- CaGeP2S6 [P21]: a learned potential, harmonic, at constant volume, on a structure that the potential relaxed and DFT didn't MLIP harmonic C_V(298 K) 213 J/(mol K)
- rocksalt AgBr [Fm-3m]: DFT-PBEsol directionally averaged linear coefficient of thermal expansion (CTE) at room temperature 28.18 ×10⁻⁶ K⁻¹, average Grüneisen parameter at room temperature 2.484, heat capacity at room temperature under constant pressure 52.30 J/(mol K), entropy S at T = 298.15 K 103.52 J/(mol K) [measured: linear thermal expansion coefficient = 34.7 10⁻⁶/K (NaCl type), Grüneisen parameter = 2.28 (expansion), heat capacity = 52.38 J/(mol K) (298 K), standard entropy = 25.6 cal/(mol K) (bromargyrite, 298 K)]
- NaBiTi2O6 (sodium bismuth titanium oxide) [P1]: a learned potential, harmonic, at constant volume, on a structure that the potential relaxed and DFT didn't MLIP harmonic C_V(298 K) 196 J/(mol K)
- Ni3Pt3SnTe2 (nickel platinum tin telluride) [I4mm]: a learned potential, harmonic, on a structure that the potential relaxed and DFT didn't ω_upper/ω_lower of the lowest phonon gap (MLIP, 1 if none) 1, MLIP zero-point energy E_ZPE 24.9 meV/atom, vibrational entropy at 298 K from a machine-learning potential 350.1 J/(mol K)